First-principles data

* β-(Al0.375Ga0.625)2O3–β-AlIn0.25Ga0.75O3 heterointerface (substrate: β-(Al0.375Ga0.625)2O3(−201)): a dielectric-dependent hybrid + SOC (remark: this method failed a lab check: barrier for holes) valence band offset of the first layer with respect to the second layer -0.121 eV
* Na0.5Ag0.5NbO3–PbTiO3 heterointerface (substrate: SrTiO3(001)): a dielectric-dependent hybrid + SOC valence band offset of the first layer with respect to the second layer -0.404 eV, calculated band gap of the first layer 2.487 eV, calculated band gap of the second layer 2.410 eV
* AlAsSb (Sb content 31.25%)–GaPSb (Sb content 68.75%) heterointerface (substrate: AlAs0.5625Sb0.4375(001)): HSE06 + SOC valence band offset of the first layer with respect to the second layer -0.602 eV, calculated band gap of the first layer 1.524 eV
* Ge/Hg0.25Zn0.75S0.5Se0.5 on GaAs(110): HSE06 + SOC valence band offset of the first layer with respect to the second layer 1.408 eV, calculated band gap of the first layer 0.711 eV, calculated band gap of the second layer 1.845 eV